{"compound": "Cr4InAlC2", "space_group": "P-6m2", "method": "r2SCAN", "In local moment [μB]": -0.09, "Al local moment [μB]": 0.10}
{"compound": "EuY3S6", "space_group": "P21/m", "method": "r2SCAN", "Eu local moment [μB]": 6.42}